Computed values

VOF2 (space group C2, #5) by r²SCAN+U → magnetic moment per formula unit 0.33 μB
TaWSi (space group Pnma, #62) by DFT-r2SCAN → total spin moment 0.00 μB per formula unit
ThPaGeTe (space group P4/nmm, #129) by DFT-r2SCAN → magnetic moment 2.47 μB/formula unit
Tc4Os3Al (space group Pmma, #51) by DFT-r2SCAN → magnetic moment 0.00 μB/formula unit
Ti6CoP2 (space group P-62m) by DFT-r2SCAN → magnetic moment 0.00 μB/formula unit
Cs3Tl3Cr2Te6 (space group P-62m) by DFT-r2SCAN → net magnetic moment 0.00 μB per formula unit
MoWIr2Rh6Ni6 (space group I-42m, #121) by DFT-r2SCAN (remark: another spin order may be lower) → net magnetic moment 7.03 μB per formula unit
GdBiF6 (space group Pmc21, #26) by DFT-r2SCAN → net moment per formula unit 7.00 μB
FeCo4Pt6Cu (space group Pmm2) by vdW-DF2 (remark: another spin order may be lower) → net moment 11.64 μB/formula unit
ZnMnSn2O6 (space group R3, #146) by r²SCAN+U → total spin moment per formula unit 0.00 μB
ScTi4N5 (space group I4/m) by DFT-r2SCAN → magnetic moment 0.00 μB per formula unit
TlSb (space group Fm-3m, #225) by DFT-PBEsol → magnetic moment per formula unit 0.00 μB
CaOsO4 (space group I41/a, #88) by AM05 → total spin moment 0.00 μB per formula unit
Na2InVBr6 (space group P1, #1) by r²SCAN+U+rVV10 → total spin moment per formula unit 0.00 μB
NaYRu3Si3 (space group P4/nmm, #129) by DFT-r2SCAN → total magnetic moment 0.00 μB per formula unit
TiVS4 (space group P2/m, #10) by AM05+SOC (remark: another spin order may be lower) → total magnetic moment 0.84 μB per formula unit
FeBi2HfO6 (space group P21/c, #14) by DFT-PBEsol (remark: other calculations of this phase find no net moment) → net moment 4.0 μB per formula unit
As2Se3 (space group C2, #5) by HSE06+D3 → total magnetic moment 0.00 μB/formula unit
Cs3Ag2AuBi2 (space group C2/m, #12) by DFT-r2SCAN → net moment 0.00 μB per formula unit
Ru3Co2Cu (space group P3m1, #156) by DFT-PBEsol (remark: another spin order may be lower) → total spin moment per formula unit 3.17 μB
Cs2PbSn (space group Pnn2, #34) by r²SCAN+rVV10 → total magnetic moment 0.00 μB/formula unit
LaCuOSe (space group P4/nmm, #129) by DFT-PBE → net magnetic moment per formula unit 0.00 μB
CaV2As2O10 (space group Fdd2, #43) by DFT-r2SCAN (remark: another spin order may be lower) → magnetic moment per formula unit 2.01 μB
MgSc2Ga2O7 (space group Pm, #6) by DFT-r2SCAN → total spin moment per formula unit 0.00 μB
LiIrAsP (space group P63mc, #186) by DFT-r2SCAN → total magnetic moment 0.00 μB per formula unit
MgIn3As3Te (space group C2/m, #12) by DFT-PBEsol → net moment 0.00 μB per formula unit
cubic Rb2PdI6 by DFT-r2SCAN → magnetic moment per formula unit 0.00 μB
HfCrFeAl (space group F-43m, #216) by PBEsol+SOC → total magnetic moment 2.99 μB per formula unit
Y5Ir2O12 (space group C2/m, #12) by optPBE-vdW (remark: other calculations of this phase find no net moment) → total spin moment 0.64 μB per formula unit
Li2ZrTeO6 (space group R3, #146) by DFT-r2SCAN → magnetic moment 0.00 μB/formula unit
BOF (space group Pmn21, #31) by r²SCAN+D4 → net moment 0.00 μB/formula unit
Nd2TiN2S2 (space group I4/mmm, #139) by DFT-r2SCAN (remark: 4f moments left out) → net magnetic moment per formula unit 0.00 μB